Calculated properties

We ran HSE06 on cubic Mg4 N4 V1 [P-43m, #215] (remark: another spin order may be lower) and found that its net magnetic moment is 1.00 μB per formula unit. We ran BLYP on MnGeO3 [Pbca] (remark: in its own antiferromagnetic order) and found that its net magnetic moment is 0.00 μB per formula unit. We ran r2SCAN on orthorhombic Li1 Sn6 Y2 [Cmmm, #65] and found that its net moment is 0.00 μB per formula unit. When rhombohedral Co2 Ni15 Tb2 [R-3m, #166] is calculated with r2SCAN (remark: 4f moments left out), the total spin moment is 11.20 μB/formula unit. When tetragonal Fe1 Ga1 Ir2 Mn6 [I41md, #109] is calculated with r2SCAN, the net moment per formula unit is 1.66 μB. We ran rev-vdW-DF2 on Sr2AgAuCo2Si4 [C222] (remark: another spin order may be lower) and found that its total spin moment per formula unit is 2.29 μB. When trigonal Cu6 Sn1 [P312, #149] is calculated with r2SCAN, the magnetic moment is 0.00 μB/formula unit. We ran r2SCAN on TcGaGe [I4mm] and found that its magnetic moment is 0.00 μB per formula unit. We ran r2SCAN on Ba3Tm2O5Cl2 [I4/mmm] (remark: 4f moments left out) and found that its total spin moment per formula unit is 0.00 μB. When CoMgCr4O8 [F-43m] is calculated with PBEsol (remark: not the ground state; doubtful), the magnetic moment is 14.93 μB per formula unit. We ran r2SCAN on orthorhombic La2 Ni1 Pa1 S5 [Cmc21, #36] and found that its magnetic moment per formula unit is 0.00 μB. We ran r2SCAN on cubic Al2 Cu1 Pd1 [Fm-3m, #225] and found that its magnetic moment per formula unit is 0.00 μB. When monoclinic Ba3 Ca1 Ge2 [P21/m, #11] is calculated with r²SCAN+rVV10, the net moment is 0.00 μB/formula unit. We ran r2SCAN on trigonal Al2 Cs1 La4 Si8 [P-3m1, #164] and found that its net magnetic moment is 0.00 μB per formula unit. We ran r2SCAN on CsSc8Te10 [Pmm2] and found that its net magnetic moment is 0.00 μB per formula unit. We ran r²SCAN+rVV10 on tetragonal Au1 Ga1 Te2 [P42/mbc, #135] and found that its net moment is 0.00 μB/formula unit. We ran HSE06 on monoclinic Hf1 Na5 P3 [P21/c, #14] and found that its total spin moment is 0.00 μB per formula unit. We ran r²SCAN+rVV10 on Y3GaTe6 [Fdd2] and found that its net magnetic moment is 0.00 μB/formula unit. We ran r²SCAN+rVV10 on tetragonal Na4 Te20 Tl15 [I4, #79] and found that its total magnetic moment is 0.00 μB/formula unit. When orthorhombic Bi3 S6 Sn1 [Cmc21, #36] is calculated with r²SCAN+rVV10, the net moment is 0.00 μB per formula unit. When tetragonal Cs1 Ga1 Te2 [I4/mcm, #140] is calculated with r²SCAN+rVV10, the net moment is 0.00 μB/formula unit. We ran r²SCAN+rVV10 on AgSbTe [C2/m] and found that its net moment is 0.00 μB per formula unit. We ran OFR2 on monoclinic Fe1 Ir5 [Cm, #8] (remark: other calculations of this phase find no net moment) and found that its total magnetic moment is 3.06 μB/formula unit. We ran r2SCAN on cubic Li5 Pt3 Sb4 [P-43m, #215] and found that its total magnetic moment per formula unit is 0.00 μB.